hexagonal CaCoOS (P6$_3$mc, No. 186)
functional: r2SCAN
formation energy relative to the convex hull: 0.0 meV/atom
cohesive energy per atom: 5.02 eV/atom
crystallographic density D$_x$: 3.67 g/cm3

tetragonal Ba$_4$CrAs$_4$ (P4$_2$/nmc, No. 137)
functional: r²SCAN+rVV10
formation energy relative to the convex hull: 75 meV/atom
cohesive energy per atom: 3.88 eV/atom
crystallographic density D$_x$: 4.99 g/cm3

SrSc2F8 (C2/m)
functional: r2SCAN
formation energy relative to the convex hull: 13 meV/atom
cohesive energy per atom: 5.79 eV/atom
crystallographic density D$_x$: 4.31 g/cm3

orthorhombic Sr$_2$BiAlSe$_5$ (Cmc2$_1$, No. 36)
functional: r²SCAN+rVV10
formation energy relative to the convex hull: 3 meV/atom
cohesive energy per atom: 4.12 eV/atom
crystallographic density D$_x$: 5.45 g/cm3
formation energy per atom including spin-orbit coupling: -1.455 eV/atom

monoclinic KFeS$_2$ (potassium dithioferrate) (C2/c, No. 15)
functional: r2SCAN
formation energy relative to the convex hull: 0.0 meV/atom
cohesive energy per atom: 3.90 eV/atom
crystallographic density D$_x$: 2.64 g/cm3
observed: density 2.563 g/cm³

monoclinic Mg$_2$TiTa$_2$N$_6$ (C2/m, No. 12)
functional: r2SCAN
formation energy relative to the convex hull: 79 meV/atom
cohesive energy per atom: 6.11 eV/atom
crystallographic density D$_x$: 7.31 g/cm3
formation energy per atom including spin-orbit coupling: -1.312 eV/atom

orthorhombic POF (Pna2$_1$, No. 33)
functional: r²SCAN+rVV10
formation energy relative to the convex hull: 136 meV/atom
cohesive energy per atom: 4.45 eV/atom
crystallographic density D$_x$: 2.31 g/cm3

tetragonal K$_2$AuCl$_4$ (P4/mmm, No. 123)
functional: r²SCAN+rVV10
formation energy relative to the convex hull: 29 meV/atom
cohesive energy per atom: 3.07 eV/atom
crystallographic density D$_x$: 3.43 g/cm3
formation energy per atom including spin-orbit coupling: -1.507 eV/atom

rhombohedral Co$_3$Sb$_4$O$_6$F$_6$ (R3, No. 146)
functional: r²SCAN+U
formation energy relative to the convex hull: 0.0 meV/atom
crystallographic density D$_x$: 5.31 g/cm3
formation energy per atom including spin-orbit coupling: -1.905 eV/atom

triclinic K$_4$Ni$_3$O$_6$ (P1, No. 1)
functional: r²SCAN+U
formation energy relative to the convex hull: 1 meV/atom
crystallographic density D$_x$: 3.37 g/cm3

K4Y3UTe8 (R-3m)
functional: r²SCAN+rVV10
formation energy relative to the convex hull: 2 meV/atom
cohesive energy per atom: 4.23 eV/atom
crystallographic density D$_x$: 4.92 g/cm3
formation energy per atom including spin-orbit coupling: -1.544 eV/atom

C26H34Ag2N10O6 (P-1)
functional: r²SCAN+rVV10
formation energy relative to the convex hull: 152 meV/atom
cohesive energy per atom: 4.75 eV/atom
crystallographic density D$_x$: 1.90 g/cm3